formula & symmetry & theory & softest optical mode frequency at q = 0 (negative if unstable) [cm⁻¹] \\
\hline
ZrMo2O8 & C2/m, no. 12 & HSE06+D3(BJ) & 58.98 \\